According to r2SCAN+U, Ra2UTiO6 [I4/mmm, tetragonal] has an energy of formation of -3.4 eV/atom.
At the HSE06 level, a sheet of CoPt3Se8 [R-3m] (1 layer) (remark: doubtful: it includes the strain energy of another functional's geometry) shows an energy of formation of -0.4 eV/atom.
According to PBEsol, BaAl2SiSe6 [P1, triclinic] has an energy of formation of -1.0 eV/atom.
In experiments on NbS2 (phase not stated), the formation enthalpy is -356 kJ/mol, or -1.23 eV/atom (298.15 K). At the r2SCAN+rVV10 level, 2H-NbS2 [P63/mmc, hexagonal] shows an energy of formation of -1.2 eV/atom.
At the rVV10 level, HfZr2VTe8 [P2/m, monoclinic] shows an energy of formation of -0.7 eV/atom.
According to r²SCAN, ReFe15P64 [C2, monoclinic] has an energy of formation of -0.3 eV/atom.
At the LDA level, TiWCN [I41md, tetragonal] (remark: doubtful: it includes the strain energy of another functional's geometry) shows an energy of formation of -0.9 eV/atom.
At the r2SCAN+rVV10 level, TlYTe2 [R3m, rhombohedral] shows an energy of formation of -1.2 eV/atom.
At the r²SCAN level, MgAg4Zn5 [P4/mmm] shows an energy of formation of 0.0 eV/atom.
At the r²SCAN level, Fe4Ni [Fmmm, orthorhombic] shows an energy of formation of 0.0 eV/atom.
According to HSE06, Cs2NiCl5 [P4/mmm, tetragonal] has an energy of formation of -1.5 eV/atom.
At the WC level, ordered In0.5Al1.5AsBi [P3m1, trigonal] (remark: doubtful: it includes the strain energy of another functional's geometry) shows an energy of formation of -0.1 eV/atom.